Computed values

According to r2SCAN+rVV10, amorphous Ge23In5Te72 (remark: a learned potential made the glass; this method failed its lab check; its conductivities tend to be low) has a Allen-Feldman thermal conductivity (600 K) of 0.128 W/(m K).
According to r2SCAN+rVV10, amorphous silicon barium oxynitride (Si0.81Ba0.19O0.301N1.006) (remark: a learned potential made the glass; this method failed its lab check; its conductivities tend to be low) has a Allen-Feldman thermal conductivity (100 K) of 0.327 W/(m K), a Allen-Feldman thermal conductivity (150 K) of 0.503 W/(m K), a Allen-Feldman thermal conductivity (200 K) of 0.637 W/(m K), a Allen-Feldman thermal conductivity (250 K) of 0.737 W/(m K), a Allen-Feldman thermal conductivity (400 K) of 0.916 W/(m K) and a Allen-Feldman thermal conductivity (500 K) of 0.979 W/(m K).
According to r2SCAN+rVV10, amorphous aluminum hafnium silicon oxynitride (Al0.7Hf0.22Si0.08O0.931N0.479) (remark: a learned potential made the glass; this method failed its lab check; its conductivities tend to be low) has a Allen-Feldman thermal conductivity (600 K) of 1.29 W/(m K).
At the r2SCAN+rVV10 level, amorphous Ta73Si27 oxide (remark: a learned potential made the glass; this method failed its lab check; its conductivities tend to be low) shows a Allen-Feldman thermal conductivity (100 K) of 0.323 W/(m K), a Allen-Feldman thermal conductivity (150 K) of 0.422 W/(m K), a Allen-Feldman thermal conductivity (200 K) of 0.492 W/(m K), a Allen-Feldman thermal conductivity (250 K) of 0.546 W/(m K), a Allen-Feldman thermal conductivity (400 K) of 0.645 W/(m K) and a Allen-Feldman thermal conductivity (500 K) of 0.681 W/(m K).
At the r2SCAN+rVV10 level, a-Hf0.8Lu0.12Ti0.08Ox (remark: a learned potential made the glass; this method failed its lab check; its conductivities tend to be low) shows a Allen-Feldman thermal conductivity (100 K) of 0.399 W/(m K), a Allen-Feldman thermal conductivity (150 K) of 0.557 W/(m K), a Allen-Feldman thermal conductivity (200 K) of 0.679 W/(m K), a Allen-Feldman thermal conductivity (250 K) of 0.768 W/(m K), a Allen-Feldman thermal conductivity (400 K) of 0.912 W/(m K) and a Allen-Feldman thermal conductivity (500 K) of 0.957 W/(m K).
According to r2SCAN+rVV10, a-SiCNH (atomic ratio Si:C:N:H = 30:41:9:20, 2.098 g/cm3) (remark: a learned potential made the glass; this method failed its lab check; its conductivities tend to be low) has a Allen-Feldman thermal conductivity (100 K) of 0.344 W/(m K), a Allen-Feldman thermal conductivity (150 K) of 0.523 W/(m K), a Allen-Feldman thermal conductivity (200 K) of 0.649 W/(m K), a Allen-Feldman thermal conductivity (250 K) of 0.736 W/(m K), a Allen-Feldman thermal conductivity (400 K) of 0.873 W/(m K) and a Allen-Feldman thermal conductivity (500 K) of 0.916 W/(m K).
According to r2SCAN+rVV10, amorphous Si87Al13 oxynitride with 61% N (remark: a learned potential made the glass; this method failed its lab check; its conductivities tend to be low) has a Allen-Feldman thermal conductivity (600 K) of 1.61 W/(m K).
According to r2SCAN+rVV10, amorphous Hf85Al15 oxynitride with 22% N (remark: a learned potential made the glass; this method failed its lab check; its conductivities tend to be low) has a Allen-Feldman thermal conductivity (600 K) of 0.974 W/(m K).